Simulation summary

B2 YIr (Pm-3m) by r2SCAN meta-GGA (remark: the magnetic order is undecided) => magnetization M 0.00 μB per atom
Bi3SbTe6 (R-3m) by r2SCAN+rVV10 => α<sub>a</sub> (300 K) 12.9 10⁻⁶/K, α<sub>b</sub> (300 K) 12.9 10⁻⁶/K, linear thermal expansion coefficient along the c axis at 300 K 16.3 10⁻⁶/K
monoclinic lithium yttrium iridium oxide LiY<sub>2</sub>IrO<sub>6</sub> (P2<sub>1</sub>/c) by HSE06 hybrid DFT => maximum magnitude of the atomic-sphere moment μ(Ir) 0.89 Bohr magnetons, maximum magnitude of the atomic-sphere moment μ(O) 0.18 Bohr magnetons
tetragonal lanthanum ruthenium rhodium silicide LaRuRhSi<sub>2</sub> (I-4m2) by r2SCAN meta-GGA => small-sphere absorption in water over the 400–700 nm range 17 μm²/μm³, small-sphere absorption in water over the 700–1350 nm range 7.3 μm²/μm³
triclinic C<sub>20</sub>H<sub>18</sub>N<sub>4</sub>NiO<sub>6</sub> (P-1) by r2SCAN+rVV10 => hole effective mass at 6° from [1−10] 2.7 m₀, hole effective mass at 13° from [111] 21 m₀, hole effective mass at 16° from [11−1] 48 m₀
orthorhombic rubidium potassium titanium bromide Rb<sub>2</sub>KTiBr<sub>6</sub> (Pmmn) by r2SCAN+U+rVV10 => magnetization M 0.10 μB per atom
rhombohedral TlCdAs<sub>3</sub>O<sub>6</sub> (R3) by B3PW91 => computed minimum vertical band gap 4.418 eV
hexagonal barium aluminum antimonide Ba<sub>5</sub>Al<sub>5</sub>Sb (P-6m2) by r2SCAN meta-GGA => total DOS at the Fermi energy calculated with SOC 0.19 per eV per atom